Computed values

rhombohedral RhZnF$_6$ [R$\bar{3}$] was studied in r2SCAN, where its volume of the unit cell (hexagonal axes) equals 293.3 Å³ and its number of atoms in the cell equals 24.
orthorhombic ZnNaRbTe$_2$ [Cccm] was studied in r2SCAN+rVV10, where its conventional cell volume (20 atoms) equals 661.2 Å³.
Within SevenNet-l3i5 (machine-learned potential), tetragonal Cu$_{12}$WMg$_3$ [P4/mmm] is found to have a cell volume (16 atoms) of 212.4 Å³.
Within r2SCAN, trigonal Na$_2$Ga$_2$O$_7$B$_2$ [P312] is found to have a unit cell volume of 159.5 Å³, a number of formula units Z of 1 and a volume per atom of 12.27 Å³.